Calculated properties

At the MS0 level, Ba2Te2SeS (P1) shows an average volume per atom of 37.2 Å3/atom.
At the r2SCAN0 level, NaLiTi2H2F12 (P1) shows an average volume per atom of 12.9 Å3/atom.
According to DFT (r2SCAN), ordered In0.2Ga0.4Al0.4 (C2/m, #12) has an average volume per atom of 20.0 Å3/atom.
According to r2SCAN+rVV10, the rubidium erbium tin telluride RbErSnTe3 (P2_1/m, #11) has an average volume per atom of 37.6 Å3/atom.